{"compound": "LaSc₅Rh₄", "space_group": "P4/mmm", "method": "r²SCAN", "n(Rh 4d) per atom summed over filled states": 8.4, "occupied Rh 4d band center relative to the Fermi level [eV]": -2.97}
{"compound": "Na₂CaBe₂F₈", "space_group": "R3̄m", "method": "HSE", "average electron effective mass [m₀]": 0.58}
{"compound": "Nb₇Mo₅", "space_group": "Cmmm", "method": "r²SCAN", "CIELAB lightness": 82, "redness (a*)": 0.00, "colour coordinate b*": 0.00, "chroma C*": 0.00}
{"compound": "Ti₅TaO₁₂", "space_group": "C2/m", "system": "(010) face, top layer 3 O, then Ti₅TaO₆", "method": "r²SCAN", "γ_surf [J/m2]": 0.6}
{"compound": "Eu2GeS4", "space_group": "P21", "method": "r²SCAN", "second-order elastic constant C44 [GPa]": 21.1, "second-order elastic constant C55 [GPa]": 27.3, "second-order elastic constant C66 [GPa]": 18.5, "second-order elastic constant C15 [GPa]": -11.1, "second-order elastic constant C25 [GPa]": 0.3, "second-order elastic constant C35 [GPa]": 3.0}
{"compound": "Ba3Fe3SbSi2O14", "space_group": "P321", "method": "r²SCAN+U", "remark": "the magnetic order is undecided", "net spin moment [Bohr magnetons per atom]": 0.2}
{"compound": "ZrOsP", "space_group": "Pnma", "method": "r²SCAN", "principal component of the electric field gradient at the zirconium site [×10²¹ V/m²]": -5.07, "η of the EFG at Zr": 0.31, "magnitude of e²qQ/h at the Zr site [MHz]": 21.6, "maximum zirconium nuclear quadrupole resonance (NQR) frequency [MHz]": 6.35, "principal component of the electric field gradient at the phosphorus site [×10²¹ V/m²]": 0.94}
{"compound": "Hf₃ZrN", "space_group": "Pm3̄m", "method": "GGA-PBEsol", "calculated band-gap energy [eV]": 0.0}
{"compound": "SrNi3Au2", "space_group": "P6/mmm", "method": "r²SCAN", "principal component of the electric field gradient at the strontium site [×10²¹ V/m²]": 6.78, "η of the EFG at Sr": 0.00, "magnitude of e²qQ/h at the Sr site [MHz]": 50.0, "maximum strontium nuclear quadrupole resonance (NQR) frequency [MHz]": 8.34}
{"compound": "HfNb₂RuN₄", "space_group": "P3m1", "method": "GGA-PBEsol", "min. optical phonon freq. at Γ (imag. as negative) [cm^-1]": -156.8}
{"compound": "Sr₄AgAu₃", "space_group": "Pmm2", "method": "r²SCAN", "electronic density of states at the Fermi level N(EF) [per eV per atom]": 0.62}
{"compound": "Ca₂InAlSe₅", "space_group": "Cmc2₁", "method": "r²SCAN", "r2SCAN band gap before spin-orbit correction [eV]": 1.78}
{"compound": "HfMoN₂", "space_group": "P4/mmm", "method": "r²SCAN", "volumetric mass density [g/cc]": 11.36, "formation energy with respect to competing phases [meV per atom]": 211, "E_coh per atom [eV/atom]": 6.46, "electronic DOS g(EF) [per eV per atom]": 0.29}
{"compound": "Fr₂CuAsBr₆", "space_group": "Fm3̄m", "method": "r²SCAN+rVV10", "occupied Br 4p band center relative to the valence band maximum [eV]": -2.84}
{"compound": "CaTaWC", "space_group": "Amm2", "method": "r²SCAN", "atomic volume [Å³ per atom]": 20}
{"compound": "Sc₄PdAl", "space_group": "F4̄3m", "method": "r²SCAN", "magnitude of e²qQ/h at the Al site [MHz]": 5.32, "maximum aluminum nuclear quadrupole resonance (NQR) frequency [MHz]": 1.60}
{"compound": "Ca₄AsNSe", "space_group": "I4mm", "method": "r²SCAN", "incompressibility [GPa]": 58}
{"compound": "amorphous germanium-tellurium-selenium (33 at.% Ge, 45 at.% Te and 22 at.% Se)", "method": "r²SCAN+rVV10", "remark": "a learned potential made the glass", "harmonic specific heat at 100 K [kJ/(kg K)]": 0.190, "harmonic specific heat at 150 K [kJ/(kg K)]": 0.219, "harmonic specific heat at 200 K [kJ/(kg K)]": 0.232, "harmonic specific heat at 250 K [kJ/(kg K)]": 0.239, "harmonic specific heat at 300 K [kJ/(kg K)]": 0.243, "harmonic specific heat at 400 K [kJ/(kg K)]": 0.247}
{"compound": "BaSrAl₄O₈", "space_group": "P3̄1m", "method": "r²SCAN", "energy above hull (E_hull) [meV per atom]": 10, "E_coh per atom [eV/atom]": 6.25, "volumetric mass density [g/cc]": 4.03}
{"compound": "Hg₃CdTe₄", "space_group": "P4̄3m", "method": "r²SCANh", "net spin moment [Bohr magnetons per atom]": 0.0}
{"compound": "YbPtSb", "space_group": "F4̄3m", "method": "HSE", "atomic volume [Å³ per atom]": 24}
{"compound": "Mg₃ZnPb₂S₄Se₂", "space_group": "P1", "system": "-1.5% biaxial strain in the (001) plane", "method": "TPSSh", "calculated minimum direct band gap [eV]": 2.604}
{"compound": "P₂S₇", "space_group": "P2₁/c", "system": "S-site Br, site 4e at 0.45 0.1 0.62", "method": "r²SCAN+rVV10 with HSE06 band edges", "number of unpaired electrons per defect of charge +1": 0.00, "number of unpaired electrons per defect of charge 0": 1, "number of unpaired electrons per defect of charge -1": 0.00}
{"compound": "Ti₅Ni₃", "space_group": "P4/mmm", "method": "EAM (force field)", "C44 [GPa]": 83.07, "νH": 0.355, "aggregate compressional wave velocity VP [km s⁻¹]": 5.449, "polycrystalline transverse sound velocity [km s⁻¹]": 2.584, "Debye temperature (elastic) [K]": 350.6}
{"compound": "CuMn₂InSe₄", "space_group": "I4̄2m", "method": "r²SCAN+rVV10", "energy above hull (E_hull) [meV per atom]": 17, "E_coh per atom [eV/atom]": 3.78, "volumetric mass density [g/cc]": 5.16}
{"compound": "Sr₂Zn₂O₂TeS", "space_group": "P3m1", "method": "r²SCAN", "pressure coefficient of the band gap dE_g/dP [meV/GPa]": 38.2, "calculated slope of Eg versus the natural logarithm of volume [eV]": -2.23, "calculated direct-gap volume deformation potential aV [eV]": -2.23, "B [GPa]": 58.4}
{"compound": "HfCrNb₂C₄", "space_group": "C2/m", "system": "spins alternating (001) planes", "method": "GGA-PBEsol", "volumetric mass density [g/cc]": 8.982, "average nearest-neighbor distance [Å]": 2.168}
{"compound": "GaIrCl₆", "space_group": "C2", "method": "HSE", "calculated band-gap energy [eV]": 3.8}
{"compound": "Lu₃NbO₇", "space_group": "P1̄", "method": "r²SCAN", "atomic volume [Å³ per atom]": 13}
{"compound": "pyrochlore-type Sc₂Si₂O₇", "system": "Sc monovacancy, in the growth that favours it most", "method": "r²SCAN with HSE06 band edges", "defect formation energy at mid-gap [eV]": -0.12}
{"compound": "HfZrMnCo", "space_group": "F-43m", "method": "r²SCAN", "n(Hf 5d) per atom summed over filled states": 3.1, "occupied Hf 5d band center relative to the Fermi level [eV]": -2.18, "n(Zr 4d) per atom summed over filled states": 3.2, "occupied Zr 4d band center relative to the Fermi level [eV]": -2.24, "n(Mn 3d) per atom summed over filled states": 6.0, "occupied Mn 3d band center relative to the Fermi level [eV]": -1.19}
{"compound": "alpha-CoV₂O₆", "method": "r²SCANh", "Eg (r2SCANh) [eV]": 2.59, "difference between the direct and fundamental band gaps (r2SCANh) [eV]": 0.00}